First-principles data

When VW7N8 in No. 156 is calculated with DFT-PBEsol, the conventional cell volume (Z = 1) is 157.2 Å³.
When Pd2HfTaSe6 in No. 12 is calculated with r2SCAN+rVV10, the conventional cell volume is 3725 Å³ and the number of formula units Z is 16.
We ran r2SCAN+rVV10 on Ta2OsB2 in P4/mnc and found that its conventional cell volume (Z = 4) is 235.8 Å³.
We ran DFT-PBEsol on Ni4Ru5Cu in P4/mmm and found that its conventional cell volume (Z = 1) is 120.4 Å³.
When FeIr4 in No. 87 is calculated with DFT (r2SCAN), the conventional cell volume is 138.5 Å³ and the number of formula units Z is 2.
We ran DFT (LDA) on FeI3O9 in No. 173 (remark: not the ground state; doubtful: it relaxed to a cell whose proportions differ from the given one's by over 8%) and found that its conventional cell volume (Z = 2) is 350.5 Å³.
When RaNbO3 in P63/mmc is calculated with DFT (r2SCAN), the conventional cell volume is 364.8 Å³ and the number of formula units Z is 4.
We ran MACE-MPA-0 (machine-learned potential) on W4CoP in No. 124 and found that its conventional cell volume is 164.7 Å³, its number of formula units Z is 2 and its volume per atom is 13.72 Å³.
We ran Stillinger-Weber (force field) on ordered Cd0.25Hg0.75Te in No. 215 and found that its conventional cell volume (8 atoms) is 270.1 Å³.
We ran PET-OMAD-S (machine-learned potential) on SrSnO3 in R-3 and found that its conventional cell volume (hexagonal axes) is 438.5 Å³, its number of atoms in the cell is 30 and its volume per atom is 14.62 Å³.
When C in Cmcm is calculated with DFT (r2SCAN), the conventional cell volume (24 atoms) is 147.1 Å³ and the volume per atom is 6.128 Å³.
When TiGe in P4/mmm is calculated with PET-OMAD-S (machine-learned potential) (remark: doubtful: it relaxed to a cell whose proportions differ from the given one's by over 8%), the conventional cell volume (6 atoms) is 101.0 Å³ and the volume per atom is 16.84 Å³.